Cd6SeSTe4 (C222) by GGA-PBE -> cell volume V 798.9 Å³, number of formula units Z 2